Computed values

tetragonal Ga2PtTi (P4/mmm, No. 123) was studied in r²SCAN, where its unit cell volume (4 atoms) equals 60.40 Å³.
Within PBEsol, monoclinic HgTe (Cm, No. 8) is found to have a unit cell volume (12 atoms) of 417.5 Å³.
tetragonal InPt2Sc (I-4m2, No. 119) was studied in r²SCAN+D3(BJ)-ATM+SOC, where its unit cell volume (8 atoms) equals 137.4 Å³.
Y5Rh2O12 (C2/m) was studied in r²SCAN, where its unit cell volume (38 atoms) equals 497.0 Å³ and its volume per atom equals 13.08 Å³.
Within r²SCAN+rVV10, Li2SnSe3 (Cc) is found to have a unit cell volume (Z = 4) of 605.5 Å³.
hexagonal PdCaO3 (P63/mmc, No. 194) was studied in SCAN, where its unit cell volume equals 125.8 Å³ and its number of formula units Z equals 2.
cubic PtFeMnTi (F-43m, No. 216) was studied in PBEsol, where its unit cell volume equals 214.6 Å³, its number of formula units Z equals 4 and its volume per atom equals 13.42 Å³.
ZnGaAlO4 (Imma) was studied in WC, where its unit cell volume equals 281.0 Å³ and its number of atoms in the cell equals 28.
B2 MgAg (Pm-3m) was studied in r²SCAN, where its unit cell volume (Z = 1) equals 35.99 Å³ and its volume per atom equals 17.99 Å³.
Sm3NS3 (Pnma) was studied in r²SCAN, where its unit cell volume equals 626.6 Å³ and its number of formula units Z equals 4.
Within r²SCAN, Ba(NO3)Cl (Pnma) is found to have a unit cell volume (Z = 4) of 395.8 Å³ and a volume per atom of 16.49 Å³.
Within r²SCAN+rVV10, tetragonal ordered YOI0.5Br0.5 (P4mm, No. 99) is found to have a unit cell volume of 131.3 Å³, a number of atoms in the cell of 6 and a volume per atom of 21.88 Å³.
rock salt CsH was studied in revTPSS, where its unit cell volume (8 atoms) equals 259.5 Å³.
tetragonal GaTiCo2 (P4/mmm, No. 123) was studied in r²SCAN, where its unit cell volume (4 atoms) equals 49.16 Å³.
trigonal Zn2AgNi2Ca (P-3m1, No. 164) was studied in HSE06, where its unit cell volume equals 102.0 Å³, its number of atoms in the cell equals 6 and its volume per atom equals 17.00 Å³.
wurtzite AlN (P63mc) was studied in SCAN, where its unit cell volume equals 41.42 Å³ and its number of formula units Z equals 2.
hexagonal WSbI (P-6m2, No. 187) was studied in rev-vdW-DF2, where its unit cell volume equals 145.1 Å³ and its number of formula units Z equals 2.
defect chalcopyrite In2CdTe4 was studied in r²SCAN+rVV10, where its unit cell volume equals 493.8 Å³ and its number of atoms in the cell equals 14.
Within PBE, cubic HfGdN2 (Fd-3m, No. 227) is found to have a unit cell volume of 851.8 Å³ and a number of formula units Z of 16.
Within r²SCAN+rVV10, monoclinic Np2CaCl8 (C2/m, No. 12) is found to have a unit cell volume (Z = 2) of 579.7 Å³.
Hf3SnSe8 (P2/m) was studied in HSE06+D3, where its unit cell volume (Z = 1) equals 313.1 Å³.
triclinic RhBi7Ag8K8Cl40 (P-1, No. 2) was studied in HSEsol, where its unit cell volume equals 1896 Å³ and its number of formula units Z equals 1.
Within r²SCAN, Sr4CaPtIn2 (Fmmm) is found to have a unit cell volume (64 atoms) of 2262 Å³.
orthorhombic ordered W0.5Mo0.5Te2 (Pmn21, No. 31) was studied in PBE+D3(BJ), where its unit cell volume (12 atoms) equals 293.8 Å³.
Within Stillinger-Weber (force field), CdZn3S4 (P-4m2) is found to have a unit cell volume of 167.6 Å³, a number of atoms in the cell of 8 and a volume per atom of 20.95 Å³.
Within PET-OMAD-S (machine-learned potential), orthorhombic Si2ZrTiO8 (Cmm2, No. 35) is found to have a unit cell volume of 230.2 Å³, a number of formula units Z of 2 and a volume per atom of 9.594 Å³.
orthorhombic AgCo2La4 (Cmcm, No. 63) was studied in r²SCAN, where its unit cell volume equals 743.7 Å³, its number of formula units Z equals 4 and its volume per atom equals 26.56 Å³.
Within PBE+D3(BJ), rhombohedral Bi3SbTe6 (R-3m, No. 166) is found to have a unit cell volume (hexagonal axes, 60 atoms) of 1985 Å³.
Within r²SCAN, rhombohedral Ra4As3PH4 (R3m, No. 160) is found to have a unit cell volume (hexagonal axes) of 1024 Å³ and a number of atoms in the cell of 36.
hexagonal PtTiSi (P63mc, No. 186) was studied in PBEsol, where its unit cell volume equals 90.07 Å³, its number of atoms in the cell equals 6 and its volume per atom equals 15.01 Å³.
Mg2TeSe (P-6m2) was studied in r²SCAN, where its unit cell volume equals 93.80 Å³ and its number of formula units Z equals 1.
monoclinic VCu2O3 (C2/m, No. 12) was studied in r²SCAN+U, where its unit cell volume (Z = 4) equals 269.5 Å³ and its volume per atom equals 11.23 Å³.